Simulation summary

r2SCAN gives beta-Cu₅O₂(SeO₃)₂Cl₂ an energy above hull (E_hull) of 0.0 meV/atom, a cohesive energy of 3.73 eV/atom and a crystallographic density Dx of 4.83 g/cc.

r2SCAN gives Gd(SO₄)(OH) [P2₁/c] an energy above hull (E_hull) of 0.0 meV/atom, a cohesive energy of 5.19 eV/atom and a crystallographic density Dx of 5.11 g/cc.

r²SCAN+rVV10 predicts that VOF₃ [Pna2₁] has an energy above hull (E_hull) of 39 meV/atom, a cohesive energy of 4.94 eV/atom and a crystallographic density Dx of 3.31 g/cc. Measurements on VOF3 (phase not stated) find a density of 2.459 g/cm³ (293 K, pycnometry).

r2SCAN gives CaAgF₃ [Cmmm] an energy above hull (E_hull) of 121 meV/atom, a cohesive energy of 4.41 eV/atom and a crystallographic density Dx of 4.18 g/cc.

r2SCAN gives Cs₃SbBr₂F₆ [C2/m] an energy above hull (E_hull) of 65 meV/atom, a cohesive energy of 3.52 eV/atom, a crystallographic density Dx of 3.28 g/cc and an energy of formation including the spin-orbit interaction of -2.474 eV/atom.

r2SCAN gives KB₄O₆F [Cc] an energy above hull (E_hull) of 16 meV/atom, a cohesive energy of 6.28 eV/atom and a crystallographic density Dx of 2.30 g/cc.

r²SCAN+rVV10 gives TlSmGeS₄ [P2₁/m] (remark: 4f levels left out) an energy above hull (E_hull) of 0.0 meV/atom, a crystallographic density Dx of 5.28 g/cc and an energy of formation including the spin-orbit interaction of -1.166 eV/atom.

r²SCAN+U+rVV10 predicts that Li₂NiCl₅ [Cmcm] has an energy above hull (E_hull) of 124 meV/atom and a crystallographic density Dx of 2.54 g/cc.

r2SCAN predicts that half-Heusler LiAlSn has an energy above hull (E_hull) of 32 meV/atom, a cohesive energy of 3.01 eV/atom, a crystallographic density Dx of 3.86 g/cc and an energy of formation including the spin-orbit interaction of -0.199 eV/atom.

r2SCAN predicts that Na3OsH7 [P42/mnm] has an energy above hull (E_hull) of 0.0 meV/atom, a cohesive energy of 2.87 eV/atom, a crystallographic density Dx of 3.73 g/cc and an energy of formation including the spin-orbit interaction of -0.347 eV/atom.

r2SCAN predicts that BaZn(SeO3)2 [P21/c] has an energy above hull (E_hull) of 9 meV/atom, a cohesive energy of 4.18 eV/atom and a crystallographic density Dx of 4.63 g/cc.

r2SCAN predicts that Y(IO₃)₃ [P2₁/c] has an energy above hull (E_hull) of 0.0 meV/atom, a cohesive energy of 3.63 eV/atom, a crystallographic density Dx of 5.10 g/cc and an energy of formation including the spin-orbit interaction of -1.038 eV/atom. When Y(IO3)3 (phase not stated) is measured, the density is 5.26 g/cm³ (calculated X-ray density).

r2SCAN gives Rb2NaGaO3 [C2/m] an energy above hull (E_hull) of 8 meV/atom, a cohesive energy of 3.74 eV/atom and a crystallographic density Dx of 4.25 g/cc.

r²SCAN+rVV10 predicts that Li3LuI6 [C2] has an energy above hull (E_hull) of 2 meV/atom, a cohesive energy of 3.25 eV/atom, a crystallographic density Dx of 4.92 g/cc and an energy of formation including the spin-orbit interaction of -1.415 eV/atom.

r²SCAN+rVV10 predicts that CeAgBr₆ [P-1] has an energy above hull (E_hull) of 56 meV/atom, a cohesive energy of 3.21 eV/atom and a crystallographic density Dx of 4.63 g/cc.

r²SCAN+rVV10 gives Cd₂IBr₃ [C2/m] an energy above hull (E_hull) of 8 meV/atom, a cohesive energy of 2.38 eV/atom, a crystallographic density Dx of 5.31 g/cc and an energy of formation including the spin-orbit interaction of -0.948 eV/atom.

r2SCAN gives Cu5PS4Cl2 [Amm2] an energy above hull (E_hull) of 46 meV/atom, a cohesive energy of 3.51 eV/atom and a crystallographic density Dx of 4.44 g/cc.

r²SCAN+rVV10 predicts that Na₂ICl [R-3m] has an energy above hull (E_hull) of 36 meV/atom, a cohesive energy of 3.03 eV/atom, a crystallographic density Dx of 3.20 g/cc and an energy of formation including the spin-orbit interaction of -1.766 eV/atom.

r²SCAN+rVV10 gives CeOBr2 [P21/m] an energy above hull (E_hull) of 0.0 meV/atom, a cohesive energy of 5.07 eV/atom and a crystallographic density Dx of 5.31 g/cc.

r²SCAN+U gives BiCuIrO₅ [P-1] an energy above hull (E_hull) of 20 meV/atom, a crystallographic density Dx of 9.46 g/cc and an energy of formation including the spin-orbit interaction of -0.992 eV/atom.

r²SCAN+rVV10 gives Tl₂CeAg₂Se₄ [C2/m] an energy above hull (E_hull) of 0.0 meV/atom, a cohesive energy of 3.77 eV/atom, a crystallographic density Dx of 7.57 g/cc and an energy of formation including the spin-orbit interaction of -0.827 eV/atom.

r²SCAN+U predicts that RbCeScCl6 [C2/c] has an energy above hull (E_hull) of 42 meV/atom and a crystallographic density Dx of 2.63 g/cc.

r²SCAN+rVV10 predicts that C16H15NO3S2 [P-1] has an energy above hull (E_hull) of 228 meV/atom, a cohesive energy of 4.94 eV/atom and a crystallographic density Dx of 1.44 g/cc.

r²SCAN+U predicts that CeTiV₂O₆ [P1] has an energy above hull (E_hull) of 75 meV/atom and a crystallographic density Dx of 5.50 g/cc.